MgHg2S3 in Imm2, Li replacing Mg by r2SCAN+rVV10 with HSE06 band edges => (+/−) CTL above the VBM 0.33 eV, (+/−) CTL below the CBM 1.21 eV
Na5Pr4Si4O16F in I-4, vacancy on the F sublattice by r2SCAN with HSE06 band edges (remark: 4f levels left out) => (+/0) CTL above the VBM 4.89 eV, (+/0) CTL below the CBM 1.35 eV, (0/−) CTL above the VBM 5.68 eV, (0/−) CTL below the CBM 0.56 eV
Ba4La3F17 in P1, interstitial H by HSE06 (remark: further charges may be stable) => (+/−) CTL above the VBM 4.90 eV, (+/−) CTL below the CBM 3.38 eV
diamond (C), interstitial C by r2SCAN with HSE06 band edges => (+/0) CTL above the VBM 1.90 eV, (+/0) CTL below the CBM 3.40 eV, (0/−) CTL above the VBM 3.46 eV, (0/−) CTL below the CBM 1.85 eV, (−/2−) CTL below the CBM 0.06 eV